r2SCAN+U run on MgCoGaO4 (space group P4_122), at 300 K finished: heat-carrier mean free path (median) = 210 nm, median v_g of heat-carrying phonons = 4.4 km s⁻¹, τ_median of heat-conducting phonons = 45 ps
r2SCAN meta-GGA run on Sr5CaO6 (space group C2/m), at 600 K finished: heat-carrier mean free path (median) = 26 nm, median v_g of heat-carrying phonons = 3.3 km s⁻¹, τ_median of heat-conducting phonons = 7.1 ps
r2SCAN meta-GGA run on LiSiBO4 (space group I-4), at 600 K finished: heat-carrier mean free path (median) = 16 nm, median v_g of heat-carrying phonons = 4.6 km s⁻¹, τ_median of heat-conducting phonons = 3.0 ps
r2SCAN meta-GGA run on Ba3Hf2TiO9 (space group P-3m1), at 600 K finished: heat-carrier mean free path (median) = 6.3 nm, median v_g of heat-carrying phonons = 2.7 km s⁻¹, τ_median of heat-conducting phonons = 2.9 ps
r2SCAN meta-GGA run on Sr2HoRuO6 (space group P21/c), at 300 K finished: heat-carrier mean free path (median) = 22 nm, median v_g of heat-carrying phonons = 2.8 km s⁻¹, τ_median of heat-conducting phonons = 8.4 ps
r2SCAN meta-GGA run on Ca2Al2SiO7 (space group P2_1), at 300 K finished: heat-carrier mean free path (median) = 4.1 nm, median v_g of heat-carrying phonons = 3.1 km s⁻¹, τ_median of heat-conducting phonons = 1.3 ps
r2SCAN meta-GGA run on delafossite AgRhO2 (space group R-3m), at 300 K finished: heat-carrier mean free path (median) = 91 nm, median v_g of heat-carrying phonons = 3.5 km s⁻¹, τ_median of heat-conducting phonons = 22 ps
r2SCAN+rVV10 run on Ba6PtS5 (space group C2/m), at 600 K finished: heat-carrier mean free path (median) = 36 nm, median v_g of heat-carrying phonons = 1.8 km s⁻¹, τ_median of heat-conducting phonons = 17 ps
r2SCAN+U run on Rh2O3(II)-type Fe2O3, at 600 K finished: heat-carrier mean free path (median) = 15 nm, median v_g of heat-carrying phonons = 3.9 km s⁻¹, τ_median of heat-conducting phonons = 3.5 ps
r2SCAN+U run on Sr3NiPtO6 (space group R-3c), at 300 K finished: heat-carrier mean free path (median) = 20 nm, median v_g of heat-carrying phonons = 2.9 km s⁻¹, τ_median of heat-conducting phonons = 5.9 ps
r2SCAN+U run on AlCrGeO6 (space group P4_2nm), at 300 K finished: heat-carrier mean free path (median) = 54 nm, median v_g of heat-carrying phonons = 5.0 km s⁻¹, τ_median of heat-conducting phonons = 9.5 ps
r2SCAN+U run on ZnMn3F8 (space group C222), at 300 K finished: heat-carrier mean free path (median) = 12 nm, median v_g of heat-carrying phonons = 2.1 km s⁻¹, τ_median of heat-conducting phonons = 5.2 ps